- orthorhombic ScZrGa₃ [Cmcm, No. 63]: r2SCAN meta-GGA unscreened plasma frequency 4.18 eV, root-mean-square Fermi velocity 5.17 ×10⁵ m/s, ρ·λ 15.3 ×10⁻¹⁶ Ω m², minimum plasma frequency 2.79 eV, largest principal plasma frequency 5.77 eV, resistivity–mean free path product along the best axis 8.48 ×10⁻¹⁶ Ω m²
- tetragonal Li₂YScAg₂In₂ [P-4m2, No. 115]: r2SCAN meta-GGA unscreened plasma frequency 1.47 eV, root-mean-square Fermi velocity 3.03 ×10⁵ m/s, ρ·λ 71.0 ×10⁻¹⁶ Ω m², minimum plasma frequency 1.47 eV, largest principal plasma frequency 1.48 eV, resistivity–mean free path product along the best axis 70.8 ×10⁻¹⁶ Ω m²
- Zr3Te4 [P63/m]: r²SCAN+rVV10 unscreened plasma frequency 1.64 eV, root-mean-square Fermi velocity 3.35 ×10⁵ m/s, ρ·λ 68.5 ×10⁻¹⁶ Ω m², minimum plasma frequency 1.19 eV, largest principal plasma frequency 1.82 eV, resistivity–mean free path product along the best axis 57.7 ×10⁻¹⁶ Ω m²
- Fe3Co4Ge2 [P-3m1]: r2SCAN meta-GGA unscreened plasma frequency 5.52 eV, root-mean-square Fermi velocity 4.64 ×10⁵ m/s, ρ·λ 11.9 ×10⁻¹⁶ Ω m², minimum plasma frequency 5.02 eV, largest principal plasma frequency 5.76 eV, resistivity–mean free path product along the best axis 10.8 ×10⁻¹⁶ Ω m²
- tetragonal HfTiV₂Ge₂ [I4mm, No. 107]: r2SCAN meta-GGA unscreened plasma frequency 3.24 eV, root-mean-square Fermi velocity 4.04 ×10⁵ m/s, ρ·λ 19.6 ×10⁻¹⁶ Ω m², minimum plasma frequency 2.09 eV, largest principal plasma frequency 3.68 eV, resistivity–mean free path product along the best axis 15.6 ×10⁻¹⁶ Ω m²
- monoclinic La₂Ag₇Al₃ [P2/m, No. 10]: r2SCAN meta-GGA unscreened plasma frequency 4.15 eV, root-mean-square Fermi velocity 5.57 ×10⁵ m/s, ρ·λ 17.2 ×10⁻¹⁶ Ω m², minimum plasma frequency 3.69 eV, largest principal plasma frequency 4.38 eV, resistivity–mean free path product along the best axis 15.5 ×10⁻¹⁶ Ω m²
- orthorhombic SrCaRhP [Amm2, No. 38]: r2SCAN meta-GGA unscreened plasma frequency 1.23 eV, root-mean-square Fermi velocity 2.83 ×10⁵ m/s, ρ·λ 98.1 ×10⁻¹⁶ Ω m², minimum plasma frequency 0.87 eV, largest principal plasma frequency 1.62 eV, resistivity–mean free path product along the best axis 59.0 ×10⁻¹⁶ Ω m²
- monoclinic La₆CoPtAu₂ [P2₁/c, No. 14]: r2SCAN meta-GGA unscreened plasma frequency 1.80 eV, root-mean-square Fermi velocity 1.89 ×10⁵ m/s, ρ·λ 30.9 ×10⁻¹⁶ Ω m², minimum plasma frequency 1.67 eV, largest principal plasma frequency 2.00 eV, resistivity–mean free path product along the best axis 26.2 ×10⁻¹⁶ Ω m²